Calculated properties

InOY4Zn (Cmcm)
functional: r²SCAN
In 5p orbital occupancy per atom: 2.7
centre of gravity of the occupied In 5p states with respect to the Fermi energy: -1.42 eV
O 2p orbital occupancy per atom: 4.9
centre of gravity of the occupied O 2p states with respect to the Fermi energy: -5.91 eV

H3La3O8V (P21/m)
functional: r²SCAN+U
O 2p orbital occupancy per atom: 4.8
DOS-weighted average of E − E_VBM over occupied O 2p states: -3.79 eV
H 1s orbital occupancy per atom: 0.3
DOS-weighted average of E − E_VBM over occupied H 1s states: -7.16 eV

AlV5W2 (I4/mmm)
functional: r²SCAN
V 3d orbital occupancy per atom: 3.9
centre of gravity of the occupied V 3d states with respect to the Fermi energy: -1.49 eV
W 5d orbital occupancy per atom: 5.1
centre of gravity of the occupied W 5d states with respect to the Fermi energy: -2.22 eV
Al 3p orbital occupancy per atom: 2.7
centre of gravity of the occupied Al 3p states with respect to the Fermi energy: -2.76 eV

Ag2F6Sn (P21/c)
functional: r²SCAN
Ag 4d orbital occupancy per atom: 10
DOS-weighted average of E − E_VBM over occupied Ag 4d states: -0.65 eV
Sn 5s orbital occupancy per atom: 0.5
DOS-weighted average of E − E_VBM over occupied Sn 5s states: -7.72 eV
Sn 5p orbital occupancy per atom: 0.7
DOS-weighted average of E − E_VBM over occupied Sn 5p states: -5.48 eV

LuBiO4 (C2/c)
functional: r²SCAN
Bi 6p orbital occupancy per atom: 1.1
DOS-weighted average of E − E_VBM over occupied Bi 6p states: -4.03 eV
O 2p orbital occupancy per atom: 4.9
DOS-weighted average of E − E_VBM over occupied O 2p states: -2.13 eV

As12Sn3Sr14 (R3)
functional: r²SCAN+rVV10
Sn 5s orbital occupancy per atom: 1.4
DOS-weighted average of E − E_VBM over occupied Sn 5s states: -7.41 eV
Sn 5p orbital occupancy per atom: 2.5
As 4s orbital occupancy per atom: 1.7
DOS-weighted average of E − E_VBM over occupied As 4s states: -9.67 eV
As 4p orbital occupancy per atom: 4.7

MnS4SiTl2 (C2/c)
functional: r²SCAN+rVV10
S 3p orbital occupancy per atom: 4.7
DOS-weighted average of E − E_VBM over occupied S 3p states: -2.65 eV

Na5O5Pb (C2/m)
functional: r²SCAN
Pb 6s orbital occupancy per atom: 1.0
centre of gravity of the occupied Pb 6s states with respect to the Fermi energy: -6.46 eV
Pb 6p orbital occupancy per atom: 1.0
centre of gravity of the occupied Pb 6p states with respect to the Fermi energy: -2.71 eV
O 2p orbital occupancy per atom: 5.1
centre of gravity of the occupied O 2p states with respect to the Fermi energy: -1.20 eV

C8H8O2Se (P-1)
functional: r²SCAN+rVV10
C 2p orbital occupancy per atom: 2.7
DOS-weighted average of E − E_VBM over occupied C 2p states: -5.10 eV
H 1s orbital occupancy per atom: 0.7
DOS-weighted average of E − E_VBM over occupied H 1s states: -5.52 eV
O 2p orbital occupancy per atom: 4.5
DOS-weighted average of E − E_VBM over occupied O 2p states: -4.58 eV

CoAl6Si2 (P-62m)
functional: r²SCAN
Co 3d orbital occupancy per atom: 8.1
centre of gravity of the occupied Co 3d states with respect to the Fermi energy: -2.15 eV
Al 3p orbital occupancy per atom: 2.0
centre of gravity of the occupied Al 3p states with respect to the Fermi energy: -4.86 eV
Si 3p orbital occupancy per atom: 3.1
centre of gravity of the occupied Si 3p states with respect to the Fermi energy: -3.86 eV

AsO6TeTl (P312)
functional: r²SCAN
O 2p orbital occupancy per atom: 4.9
DOS-weighted average of E − E_VBM over occupied O 2p states: -3.07 eV

SrPdAl3 (I4mm)
functional: r²SCAN
Pd 4d orbital occupancy per atom: 9.4
centre of gravity of the occupied Pd 4d states with respect to the Fermi energy: -3.60 eV
Al 3p orbital occupancy per atom: 2.3
centre of gravity of the occupied Al 3p states with respect to the Fermi energy: -2.66 eV

AgAlAs2Cs2 (Ibam)
functional: r²SCAN+rVV10
Cs 5p orbital occupancy per atom: 5.9
DOS-weighted average of E − E_VBM over occupied Cs 5p states: -9.75 eV
Ag 4d orbital occupancy per atom: 9.9
DOS-weighted average of E − E_VBM over occupied Ag 4d states: -4.02 eV
Al 3p orbital occupancy per atom: 1.9
As 4s orbital occupancy per atom: 1.6

GaMnNbRh (F-43m)
functional: r²SCAN
Ga 4s orbital occupancy per atom: 1.1
centre of gravity of the occupied Ga 4s states with respect to the Fermi energy: -7.83 eV
Ga 4p orbital occupancy per atom: 2.6
centre of gravity of the occupied Ga 4p states with respect to the Fermi energy: -3.72 eV

Ga3Ge4Sr2Zn (P-4m2)
functional: r²SCAN
Ge 4s orbital occupancy per atom: 1.4
centre of gravity of the occupied Ge 4s states with respect to the Fermi energy: -8.62 eV
Ge 4p orbital occupancy per atom: 3.1
centre of gravity of the occupied Ge 4p states with respect to the Fermi energy: -3.29 eV

C6H6OS4 (Cc)
functional: r²SCAN+rVV10
S 3p orbital occupancy per atom: 3.9
DOS-weighted average of E − E_VBM over occupied S 3p states: -3.39 eV